crystal	space group	method	energy above the hull (EAH) [meV atom⁻¹]	atomization energy per atom [eV per atom]	density [g/cc]
Li3CaCuN2	Imma	r²SCAN	28	3.44	2.84